Calculated properties

According to MACE-MPA-0 (machine-learned potential), CsMnI3 [P63/mmc] has a cell volume V (Z = 2) of 428.3 Å³. According to rev-vdW-DF2, α-GeSe [Pnma, #62] has a volume of the conventional unit cell of 188.7 Å³ and a number of formula units Z of 4.